Calculated properties

orthorhombic Ca3AlP3 (Pnma, no. 62), antisite Ca on the Al sublattice, in the growth that favours it most
functional: r2SCAN with HSE06 band edges
remark: further charges may be stable
formation energy with Fermi level in mid gap: 0.96 eV

monoclinic BaTi2F10 (C2/c, no. 15), F vacancy, site 8f at 0.08 0.36 0.55, in the growth that favours it most
functional: r2SCAN with HSE06 band edges
remark: further charges may be stable; Its formation energy is below zero at every Fermi level, so either the crystal takes up this defect in bulk, or a competing phase that would limit it isn't listed
formation energy with Fermi level in mid gap: -2.01 eV

orthorhombic Ti3GeO8 (C222, no. 21), substitutional Sm impurity at the Ti site, site 4k at 0.25 0.25 0.75, in the growth that favours it most
functional: r2SCAN with HSE06 band edges
formation energy with Fermi level in mid gap: 3.07 eV

pyrope garnet Mg3Al2Si3O12, O vacancy, in the growth that favours it most
functional: r2SCAN with HSE06 band edges
remark: further charges may be stable
formation energy with Fermi level in mid gap: 1.07 eV

AgGaTe2 (I-42d), interstitial Ga, in the growth that favours it most
functional: r2SCAN+rVV10 with HSE06 band edges
formation energy with Fermi level in mid gap: 1.76 eV

rhombohedral Li8TaNb7O24 (R3, no. 146), Li vacancy, site 3a at 0 0 0, in the growth that favours it most
functional: r2SCAN with HSE06 band edges
formation energy with Fermi level in mid gap: 0.69 eV

orthorhombic AgCuS (Pnma, no. 62), substitutional Sm impurity at the Ag site, in the growth that favours it most
functional: r2SCAN with HSE06 band edges
remark: further charges may be stable
formation energy with Fermi level in mid gap: 3.14 eV

cubic Y2O3, substitutional P impurity at the Y site, site 24d at 0.28 0 0.25, in the growth that favours it most
functional: r2SCAN with HSE06 band edges
remark: further charges may be stable
formation energy with Fermi level in mid gap: 1.81 eV

rhombohedral BiInTe2 (R3m, no. 160), interstitial Te, in the growth that favours it most
functional: r2SCAN+rVV10 with HSE06 band edges
remark: further charges may be stable; The perfect crystal gains by a distortion that a defect or a carrier set off in another calculation, so it is probably unstable at 0 K, and these numbers are for the undistorted form
formation energy with Fermi level in mid gap: 0.61 eV

cubic SnS2 (Fd-3m, no. 227), antisite S on the Sn sublattice, in the growth that favours it most
functional: r2SCAN with HSE06 band edges
formation energy with Fermi level in mid gap: 1.97 eV

monoclinic Ca3Al2N4 (C2/c, no. 15), substitutional Si impurity at the Al site, in the growth that favours it most
functional: r2SCAN with HSE06 band edges
formation energy with Fermi level in mid gap: 0.14 eV

trigonal BaCu2SnS4 (P3121, no. 152), substitutional N impurity at the S site, site 6c at 0.11 0.77 0.5, in the growth that favours it most
functional: r2SCAN with HSE06 band edges
formation energy with Fermi level in mid gap: 2.99 eV